formula	symmetry	system	theory	remark	result
Bi$_{2}$HgF$_{12}$	No. 2	-	r2SCAN+rVV10	-	electron mass within layers 0.68 m_e; electron density of states mass 0.67 m_e; effective density of conduction states at 300 K 1.4e+19 per cm³; distance to the next conduction band 1.05 eV; hole mass 14 m_e; hole mass within layers 11 m_e
PdF$_{2}$ (palladium difluoride)	No. 14	-	r2SCAN shifted to the HSE06 gap	-	refractive index at 589 nm (nearly perpendicular to the bc plane) 1.83; refractive index at 589 nm (at 8° from c) 2.06; refractive index at 589 nm (along b) 2.08
B$_{5}$N$_{3}$As$_{2}$	No. 8	-	MACE-MPA-0 (machine-learned potential)	doubtful: it relaxed to a cell whose proportions differ from the given one's by over 8%	formation energy -0.20 eV/atom
Cs$_{2}$Ce$_{2}$O$_{5}$	No. 12	-	DFT (r2SCAN)	-	electrons per atom (filled shells, Cs 5p) 5.9; band centre from the valence band top (filled shells, Cs 5p) -7.30 eV; electrons per atom (filled shells, Ce 5d) 1.6; band centre from the valence band top (filled shells, Ce 5d) -2.09 eV; electrons per atom (filled shells, Ce 4f) 0.9; band centre from the valence band top (filled shells, Ce 4f) -1.14 eV
NaNCO	No. 160	-	DD-RSH-CAM	-	calculated band gap 8.95 eV
Cs$_{2}$BaCa$_{2}$Se$_{4}$	No. 12	-	DFT (r2SCAN)	-	mean distance from Ca to its 4 nearest neighbours 2.836 Å
ordered Sr$_{0.8}$Ca$_{0.2}$FeO$_{3}$	No. 83	-	r2SCAN+U	-	elastic constant (C16) 8.8 GPa
Ta$_{4}$Rh$_{2}$N	No. 227	-	DFT (r2SCAN)	-	volume 14.8 Å³/atom
CdAl$_{4}$As$_{4}$S	No. 160	-	hybrid DFT (HSE06)	-	lattice thermal conductivity along a at 300 K by the Boltzmann equation in HSE06 25.28 W/(m K); lattice thermal conductivity along b at 300 K by the Boltzmann equation in HSE06 25.28 W/(m K); lattice thermal conductivity along c at 300 K by the Boltzmann equation in HSE06 8.68 W/(m K); free path beyond which half of the heat is carried at 300 K by the Boltzmann equation in HSE06 93.1 nm; mean lattice thermal conductivity with one isotope of each element at 300 K by the Boltzmann equation in HSE06 19.99 W/(m K); share of the heat-carrying phonons' scattering that is by four-phonon collisions at 300 K by the Boltzmann equation in HSE06 14.0 %
Ba2CaWO6	I4/m	-	DFT (r2SCAN)	-	energy above hull 0.0 meV/atom; cohesive energy 6.19 eV/atom; density 6.66 g/cm³; formation energy with spin-orbit coupling -3.068 eV/atom
C$_{11}$H$_{19}$NO$_{5}$	No. 4	-	r2SCAN+rVV10 shifted to the HSE06 gap	-	refractive index at 589 nm (at 23° from c) 1.58; refractive index at 589 nm (along b) 1.59; refractive index at 589 nm (at 22° from a) 1.59
NiPt$_{2}$Au	No. 166	-	DFT (r2SCAN)	-	site moments (Ni) 1.16 μB; site moments (Pt) 0.23 μB
ordered SrSe$_{0.25}$S$_{0.75}$	No. 123	-	r2SCAN+rVV10	-	mean on site force constant (Sr) 84 N/m; mean on site force constant (Se) 91 N/m; mean on site force constant (S) 76 N/m
Nb2CoIrNi8	P-4m2	-	OFR2	-	density of states within about 0.4 eV of the Fermi level 0.925 states/eV per atom; spin polarisation near the Fermi level -21.07 %; largest spin moment on one atom 1.666 μB
LaGa4Al2	Immm	-	DFT (r2SCAN)	-	nearest neighbours (Ga–Ga) 2.46 Å; nearest neighbours (Ga–Al) 2.48 Å; nearest neighbours (La–Ga) 3.26 Å
Y$_{3}$ONS$_{2}$	No. 12	S-on-N antisite defect	hybrid DFT (HSE06)	further charges may be stable	transition level above valence band (+1/0) 3.16 eV; transition level below conduction band (+1/0) 0.07 eV
NiZn$_{2}$	No. 62	-	DFT (r2SCAN)	-	magnetic moment 0.00 μB/atom
Au7InGe2	I4/mmm	-	DFT (r2SCAN)	-	electrons per atom (filled shells, Ge 4s) 1.6; band centre from the Fermi level (filled shells, Ge 4s) -8.99 eV; electrons per atom (filled shells, Ge 4p) 3.1; band centre from the Fermi level (filled shells, Ge 4p) -4.28 eV
Ca$_{2}$AgGa$_{7}$	No. 99	-	DFT (r2SCAN)	-	unscreened plasma energy of free electrons 5.14 eV; least unscreened plasma energy over polarisations 1.62 eV; lowest plasmon 13.03 eV; plasmonic quality −ε1/ε2 at 633 nm 0.08; sunlight absorbed by an opaque piece 37 %; daylight through a 10 nm film 15 %
TbB$_{3}$O$_{6}$ (terbium metaborate)	No. 60	-	DFT (r2SCAN)	-	density 4.88 g/cm³
Li$_{2}$CdSiTe$_{4}$	No. 121	-	r2SCAN+rVV10	-	volume 30.0 Å³/atom
Th2Zn17-type Sm$_{2}$Zn$_{17}$	-	-	DFT (r2SCAN)	-	states at the Fermi level per eV per atom of its element (Sm 5d) 0.64; states at the Fermi level per eV per atom of its element (Zn 3d) 0.005
Hf$_{3}$CoBi	No. 11	-	DFT (r2SCAN)	-	interband ε2 (3 eV) 15; interband ε2 (5 eV) 11
LaYO2Te	I4mm	-	DFT (r2SCAN)	-	electronic permittivity 6.30; ionic permittivity 15.8; refractive index 2.51; birefringence 0.244; reflectance below the gap 0.185; electronic polarisability 15.9 Å³ per formula unit
ordered CsPbICl$_{1.5}$Br$_{0.5}$	No. 38	+1.8% shear strain between [100] and [001]	hybrid DFT (HSE06)	-	mean distance to the nearest neighbour 3.137 Å; shortest distance from Br to its first shell of neighbours 3.032 Å; longest distance from Br to its first shell of neighbours 3.032 Å
4H-carborundum	-	substitutional Zn impurity at the C site, site 2b at 1/3 2/3 0.44	hybrid DFT (HSE06)	further charges may be stable	transition level above valence band (+4/+3) 0.34 eV; transition level below conduction band (+4/+3) 2.80 eV; transition level above valence band (+3/+2) 0.59 eV; transition level below conduction band (+3/+2) 2.55 eV; transition level above valence band (+2/+1) 0.90 eV; transition level below conduction band (+2/+1) 2.24 eV
Cr(110) on HfSiO4(100) (zircon structure)	-	-	r2SCAN+rVV10	-	spacing 1.72 Å
Ti$_{2}$SnN	No. 160	-	DFT (r2SCAN)	-	states at Fermi level with spin-orbit coupling 0.54 per eV per atom
FeTc$_{2}$O$_{8}$	No. 12	-	DFT (r2SCAN)	-	mean spins with what they induce (Fe) 3.98 μB
(100)-oriented rock-salt yttrium monoarsenide surface	No. 225	YAs termination above YAs	DFT (r2SCAN)	-	work function 3.93 eV
MnCo$_{3}$Al$_{2}$	No. 164	-	DFT (LDA)	-	magnetic moment 0.68 μB/atom
ordered Sc$_{7}$Zr$_{0.5}$Ti$_{0.5}$	No. 38	-	DFT (r2SCAN)	-	elastic constant (C11) 117 GPa; elastic constant (C12) 25.7 GPa; elastic constant (C13) 28.7 GPa; elastic constant (C22) 118 GPa; elastic constant (C23) 41.5 GPa; elastic constant (C33) 113 GPa